DFT results

When Ti2Sn3S7Se3 (space group P3m1) is calculated with HSE06+D3(BJ), the ΔHf is -0.90 eV atom⁻¹.

We ran r2SCAN on Ti2AsTe2 (space group R-3m) and found that its ΔHf is -0.92 eV atom⁻¹.

When IrCuPt4 intermetallic (space group I422) is calculated with LDA (remark: doubtful: it includes the strain energy of another functional's geometry), the ΔHf is 0.32 eV atom⁻¹.

When rock-salt hafnium carbide (space group Fm-3m) (NSP calculation) is calculated with r2SCAN, the ΔHf is -1.09 eV atom⁻¹. In experiments on HfC (fcc, Fm-3m), the formation enthalpy is -209.7 kJ/mol, or -1.087 eV/atom.